Simulation summary

C15H10N2OS [P-1] | r²SCAN+rVV10 | ΔE_hull 271 meV per atom | cohesive energy of the solid 5.31 eV/atom | theoretical density 1.50 g/cc